Simulation summary

## ScPd6Bi (space group P4/mmm)
r2SCAN meta-GGA results
elastic modulus c11: 214 GPa
elastic modulus c12: 124 GPa
elastic modulus c13: 121 GPa
elastic modulus c33: 204 GPa
elastic modulus c44: 66.8 GPa
elastic modulus c66: 69.6 GPa

## CoCrGeO6 (space group P42nm)
r2SCAN+U results
elastic modulus c11: 314 GPa
elastic modulus c12: 227 GPa
elastic modulus c13: 174 GPa
elastic modulus c33: 525 GPa
elastic modulus c44: 154 GPa
elastic modulus c66: 237 GPa